DFT results

When cubic NpBa6O8 (space group #225) is calculated with r2SCAN meta-GGA, the cohesive energy of the solid is 5.58 eV atom⁻¹ and the mass per unit volume is 6.08 g/cm^3.